DFT results

* Hg3ZrSe2Cl6 in P21/c, cadmium on the mercury site (site 1 of 2), 1 out of 6: B3PW91 theoretical width of the largest electronic gap close to EF 3.928 eV, theoretical gap between the highest occupied and lowest unoccupied levels 3.928 eV
* Cu2ZnSiTe2S2 in C2, (110) surface, ending in half a plane of Zn over S, from the bulk band edges: DFT (r2SCAN) E_vac − E_VBM 5.38 eV
* AgZn2InS4 in I-42m, Zn on Ag's site: r²SCAN with HSE06 band edges (+/0) charge transition level above the VBM 2.15 eV, (+/0) charge transition level below the CBM 0.03 eV
* VPt in P4/mmm, +1% biaxial strain in the (001) plane: HSE12s+SOC (remark: without LO-TO splitting) highest phonon wavenumber at q = 0 (without LO–TO splitting) 248 cm^-1
* YbYCl6 in C2: r²SCAN+rVV10 net magnetisation M of the isolated layer 1 μB per formula unit, monolayer thickness between outermost atomic centers 2.91 angstrom, center-to-center distance between adjacent layers in the bulk 5.86 angstrom, minimum interlayer atom–atom distance 3.67 angstrom
* Ni2PdNpO8 in Cmmm: r²SCAN+U net magnetization 0.42 μB/atom
* Cs2PdI4(111) in P4/mmm: r²SCAN+rVV10 E_vac − E_VBM 5.66 eV
* V5Cr4Ga in P4/mmm: DFT (r2SCAN) gallium 4p occupation number per atom 2.6, occupied Ga 4p band centre relative to EF -3.31 eV
* wurtzite zinc oxide in P63mc, lithium at an interstitial site neighboring copper on the zinc site: hybrid DFT (HSE06) E_bind for (Cu_Zn-Li_i)^+ formed from Cu_Zn^0 + Li_i^+ (isolated defects minus complex) 0.16 eV, E_bind for (Cu_Zn-Li_i)^0 formed from Cu_Zn^0 + Li_i^+ + e⁻ (isolated defects minus complex) 1.06 eV
* Zr6VIr5 in Cmmm: DFT (r2SCAN) worst-axis resistivity scaling figure of merit ρ0 × λ 18.6 ×10⁻¹⁶ Ω m²
* glassy Si0.57Ge0.29Ca0.14O1.86: r²SCAN+rVV10 (remark: a learned potential made the glass) harmonic lattice specific heat CV at 100 K 0.253 J g⁻¹ K⁻¹, harmonic lattice specific heat CV at 150 K 0.381 J g⁻¹ K⁻¹, harmonic lattice specific heat CV at 200 K 0.484 J g⁻¹ K⁻¹, harmonic lattice specific heat CV at 250 K 0.567 J g⁻¹ K⁻¹, harmonic lattice specific heat CV at 300 K 0.636 J g⁻¹ K⁻¹, harmonic lattice specific heat CV at 400 K 0.738 J g⁻¹ K⁻¹
* YSc5Mg6 in Immm: DFT (r2SCAN) average partial charge on yttrium by Bader partitioning 0.97 e, average partial charge on scandium by Bader partitioning 0.93 e, average partial charge on magnesium by Bader partitioning -0.94 e